First-principles data

Task: estimate the r2SCAN result for the (100) facet of Mg$_{4}$RhPd (P4/mmm) (outermost layer Mg$_{2}$Rh, subsurface Mg$_{2}$Pd).
Answer: WF 3.63 eV

Q: What does r²SCAN+SOC give for the (010) facet of Sc$_{3}$Ta$_{2}$NbC$_{6}$ (C2/m) (9.5 Å thick film)?
A: The WF is 3.53 eV.

Task: estimate the r2SCAN result for the (100) facet of UTcC$_{2}$ (Pnma) (outermost layer UTc, subsurface C).
Answer: WF 3.62 eV

Task: estimate the r2SCAN result for the (110) facet of ScCo$_{3}$C (Pm-3m) (outermost layer a half-occupied layer of Co, subsurface ScCoC).
Answer: WF 4.13 eV

Task: estimate the r2SCAN result for the (010) facet of Ti$_{3}$GeC (Cmcm) (outermost layer 2 Ti, subsurface Ti).
Answer: WF 3.78 eV

Task: estimate the r2SCAN result for the (001) face of IrRhLaGe2 (No. 129) (outermost layer La, subsurface Ir).
Answer: WF 1.89 eV

Task: estimate the r2SCAN result for the (31-2) facet of Sc$_{3}$Ti$_{2}$N$_{4}$ (C2/m).
Answer: WF 2.85 eV

Q: What does r2SCAN give for the (10-10) facet of ErPdZn (P-62m) (outermost layer Zn, subsurface Pd)?
A: The WF is 3.97 eV.

Task: estimate the PBEsol result for the (11-20) facet of BaNiSn$_{2}$ (R-3m) (8.7 Å thick film).
Answer: WF 3.44 eV

Task: estimate the r2SCAN result for the (10-10) facet of Sc$_{3}$SnN$_{2}$ (P6$_{3}$/mmc).
Answer: WF 3.07 eV

Q: What does r2SCAN give for the (010) facet of PrSn$_{2}$ (Cmmm)?
A: The WF is 4.43 eV.

Task: estimate the MS-PBEl result for the (100) facet of Ca$_{2}$Pd$_{3}$ (P4/mbm) (10.5 Å thick film).
Answer: WF 2.91 eV

Q: What does HSE06 give for the (110) surface of BaIrIn2 (Cmcm) (8.2 Å film)?
A: The WF is 3.75 eV.

Task: estimate the r2SCAN result for the (041) facet of Ti$_{3}$MoRe$_{2}$ (Cmmm).
Answer: WF 3.96 eV

Q: What does optB86b-vdW give for the (10-10) facet of InTeS$_{2}$ (R-3m) (5.4 Å thick film)?
A: The WF is 5.21 eV.

Task: estimate the r2SCAN result for the (130) facet of Ti$_{3}$IrO (Cmcm).
Answer: WF 4.05 eV